DFT results

Calculations on SrTl2As2 [R-3m, #166] with WC yield a conventional cell volume (hexagonal axes, Z = 3) of 440.7 Å³.
With DFT (r2SCAN), we obtain for Ra2PbO4 [I4/mmm, #139] a conventional cell volume of 262.2 Å³ and a number of formula units Z of 2.